C4PtSc3 (Immm) | DFT-r2SCAN | elastic constant C11: 296 GPa | elastic constant C12: 104 GPa | elastic constant C13: 89.6 GPa | elastic constant C22: 435 GPa | elastic constant C23: 134 GPa | elastic constant C33: 393 GPa
amorphous In60Zn40 oxide | r²SCAN+rVV10 (remark: a learned potential made the glass) | ⟨Z*⟩ of In: 3.21 e | ⟨Z*⟩ of O: -2.13 e | ⟨Z*⟩ of Zn: 2.12 e
BaTe(100) covered by CaO(100), coincidence cell 2 | r²SCAN+rVV10 | separation work: 0.421 J m⁻² | shortest nearest-neighbor distance across the interface: 2.86 Å | interface dipole potential: -0.779 eV
Cl6Fr2GaTl (Fm-3m) | r²SCAN+rVV10 | occupation n_3p per Cl atom: 5.5 | Cl 3p-band center vs. VBM (occupied states): -2.00 eV
Ga3Zr (I4/mmm) | isotropic Eliashberg theory in r²SCAN | superconducting critical temperature Tc from the isotropic Eliashberg equations: 0.0 K
C12H8CuIN4 (P-1) | r²SCAN+rVV10 | principal component of the electric field gradient at the copper site: 4.49 ×10²¹ V/m² | asymmetry parameter of the electric field gradient at Cu: 0.96 | magnitude of the Cu quadrupole coupling constant: 23.9 MHz | highest nuclear quadrupole resonance frequency of copper: 13.6 MHz | principal component of the electric field gradient at the iodine site: 30.5 ×10²¹ V/m² | asymmetry parameter of the electric field gradient at I: 0.40
BaN2Zr (P4/nmm) | DFT (LDA) | elastic shear modulus: 41 GPa | Young's modulus E: 111 GPa
CuInSe2 (P3m1) | DFT-PBEsol (remark: doubtful: two programs disagree under PBEsol) | lattice contribution to the c-axis thermal conductivity at room temperature: 3.311 W/m·K [expt.: CuInSe2 (I-42d): thermal conductivity 3.7 W/(m K) (298 K)]